Q: What does r2SCAN+U give for CoB4O7 [Cmcm] (calculated at 600 K)?
A: The frequency ω at which the normalized cumulative κL reaches 50% is 115 cm^-1 and the frequency ω at which the normalized cumulative κL reaches 90% is 554 cm^-1.

Q: What does r2SCAN+rVV10 give for a Cu(111)/CoSi2(110) stack?
A: The work of separation is 3.29 J/m^2, the adhesion energy Wad (capped at twice the metal's surface energy) is 3.29 J/m^2, the wetting angle is 39 deg and the equilibrium interfacial distance d0 is 1.99 Å.

Task: estimate the r2SCAN meta-GGA result for HfMnGe [P4/nmm].
Answer: Js 0.75 T and P(EF) -26 %

Q: What does r2SCAN+rVV10 give for Ag5S3 [P21/c]?
A: The computed VBM–CBM gap is 0.75 eV.

Q: What does r2SCAN meta-GGA give for Sc3IrCu [Cmcm]?
A: The unscreened free-carrier plasma energy ħω_p is 3.50 eV, the unscreened plasma energy (minimum over polarisation directions) is 3.02 eV, the lowest-energy plasmon is 13.10 eV, the negative of the ratio of the real to the imaginary part of the permittivity at 633 nm is 0.26, the percentage of solar radiation absorbed by an opaque slab is 45 % and the visible light transmission (VLT) through a 10 nm film is 42 %.

Task: estimate the r2SCAN+rVV10 result for Ba2AuNpS5 [Cmc21].
Answer: Ba 5d partial density of states at the Fermi level per eV per Ba atom 0.031, Au 5d partial density of states at the Fermi level per eV per Au atom 0.36, Np 6d partial density of states at the Fermi level per eV per Np atom 0.038, Np 5f partial density of states at the Fermi level per eV per Np atom 0.22 and S 3p partial density of states at the Fermi level per eV per S atom 0.18

Task: estimate the r2SCAN meta-GGA result for TaMn4Ni15 [P4/mmm].
Answer: net spin moment 1.10 μB/atom

Q: What does r2SCAN meta-GGA give for Y3Ag4Sn2Si2 [Immm]?
A: The first-neighbor distance r(Si–Si) is 2.42 Å, the nearest-neighbour Ag–Si distance is 2.49 Å, the nearest-neighbour Ag–Sn distance is 2.79 Å and the nearest-neighbour Y–Si distance is 3.11 Å.